Computed values

InMgCuTe3 (Cm) was studied in r2SCAN, where its unit-cell volume equals 378.1 Å³ and its number of atoms in the cell equals 12.
sulvanite NbCu3Te4 was studied in r2SCAN+rVV10, where its cell volume (Z = 1) equals 206.1 Å³.
Within r2SCAN, Zr2N (I4_1/amd) is found to have a conventional cell volume of 197.0 Å³ and a number of atoms in the cell of 12.
Cu2Mg2Ca3P4 (P-3m1) was studied in LDA, where its unit cell volume (Z = 1) equals 205.8 Å³.
Within HSE06, HgNa2Te2 (I4/mmm) is found to have a unit cell volume of 372.4 Å³, a number of atoms in the cell of 10 and a volume per atom of 37.24 Å³.
Zn2Si2P3As (C2) was studied in vdW-DF3-opt2, where its cell volume V (16 atoms) equals 313.4 Å³.
MnCu16Y7O32 (C2) was studied in r2SCAN+U, where its cell volume V (Z = 2) equals 1202 Å³.
Within CHGNet 0.3.0 (machine-learned potential), ZnMgSSe (Pmm2) is found to have a volume of the conventional unit cell of 93.58 Å³ and a number of formula units Z of 1.
ZnCd2Mg3Te6 (P-4m2) was studied in BEEF-vdW, where its unit-cell volume (Z = 1) equals 418.2 Å³.
RhTe7Se32 (P1) was studied in r2SCAN+rVV10, where its unit cell volume (Z = 1) equals 1206 Å³.
MgLuCsO3 (Cmcm) was studied in r2SCAN+rVV10, where its conventional cell volume equals 372.5 Å³ and its number of formula units Z equals 4.
Nb4C2PS (P-6m2) was studied in SevenNet-l3i5 (machine-learned potential), where its cell volume V equals 111.5 Å³ and its number of formula units Z equals 1.
Mg2Cu3Zn (P4332) was studied in r2SCAN, where its volume of the unit cell equals 345.4 Å³ and its number of formula units Z equals 4.
In2PdMg2 (P4mm) was studied in r2SCAN+rVV10, where its conventional cell volume equals 202.0 Å³, its number of atoms in the cell equals 10 and its volume per atom equals 20.20 Å³.
La4Ba2As3N2 (I4/mmm) was studied in PBEsol, where its unit-cell volume (22 atoms) equals 600.9 Å³.
Ni3PtGe2Si2 (Pm) was studied in PBE, where its unit-cell volume (Z = 1) equals 111.0 Å³.
MnGeOS (Pbca) was studied in r2SCAN, where its unit cell volume (32 atoms) equals 543.4 Å³ and its volume per atom equals 16.98 Å³.
Within PBEsol, BiNbLi2O6 (R-3) is found to have a volume of the unit cell (hexagonal axes) of 336.6 Å³, a number of formula units Z of 3 and a volume per atom of 11.22 Å³.
Within PBEsol, GaInCo4Fe2 (P4/mmm) is found to have a cell volume of 95.36 Å³ and a number of formula units Z of 1.
In2Te3 (R-3c) was studied in PET-MAD-S 1.6 (machine-learned potential), where its unit cell volume (hexagonal axes, Z = 6) equals 975.7 Å³.
SnHg2SiAs4 (I-4) was studied in SG4, where its cell volume equals 413.8 Å³ and its number of formula units Z equals 2.
Within PBE, Ta4PtB4 (Immm) is found to have a unit cell volume of 213.8 Å³ and a number of formula units Z of 2.
VTiGe2 (Pmmm) was studied in PBE, where its unit cell volume (Z = 1) equals 61.56 Å³.
Be4TeSe7 (F-43m) was studied in MACE-MPA-0 (machine-learned potential), where its cell volume V (48 atoms) equals 1188 Å³.
Hf2Ir2Au (P4/mbm) was studied in r2SCAN, where its cell volume (Z = 2) equals 180.2 Å³.
V2Na7O2Cl9 (Immm) was studied in r2SCAN+U+rVV10, where its cell volume equals 780.4 Å³, its number of formula units Z equals 2 and its volume per atom equals 19.51 Å³.
Within optB86b-vdW, NbTi3Si8 (C222) is found to have a volume of the unit cell of 341.6 Å³ and a number of atoms in the cell of 24.
Within r2SCAN+rVV10, LiGe2Br5 (Imm2) is found to have a volume of the conventional unit cell of 443.7 Å³ and a number of formula units Z of 2.
ZnGeN2 (R3m) was studied in PET-OMAD-S+D3(BJ) (machine-learned potential), where its conventional cell volume (hexagonal axes, 12 atoms) equals 135.3 Å³ and its volume per atom equals 11.27 Å³.
Within r2SCAN, Sc2CF2 MXene (P-3m1) is found to have a unit-cell volume (5 atoms) of 62.81 Å³.
Within optB86b-vdW, Bi2Mg (I4/mmm) is found to have a unit-cell volume of 169.9 Å³ and a number of formula units Z of 2.
Within r2SCAN, Ac2Si2S7 (P2_1/c) is found to have a cell volume of 1059 Å³, a number of formula units Z of 4 and a volume per atom of 24.07 Å³.